- orthorhombic MgSiPAs (I212121): r2SCAN+D4+SOC computed E_g 1.51 eV